Calculated properties

At the r²SCAN+rVV10 level, triclinic P1 S3 Te1 Y1 [P-1] shows a cell volume per atom of 26.7 Å³ per atom.

At the r²SCAN+rVV10 level, RuO2 (110) on a Co2Al9 (001) substrate shows a work of separation of 3.66 J m⁻², a shortest film–substrate distance of 1.80 Å and a ΔΦ (RuO2 relative to Co2Al9) of 1.09 eV.

According to r²SCAN+rVV10, monoclinic As1 Ba6 Pd2 [C2/m] has a bulk elastic modulus of 13 GPa.

According to r2SCAN meta-GGA, tetragonal Er1 Mo1 Na1 O8 W1 [I-4] has a mean net atomic charge of Na from Bader analysis of 0.90 e, a mean net atomic charge of Er from Bader analysis of 2.32 e, a mean net atomic charge of W from Bader analysis of 3.02 e, a mean net atomic charge of Mo from Bader analysis of 2.77 e and a mean net atomic charge of O from Bader analysis of -1.13 e.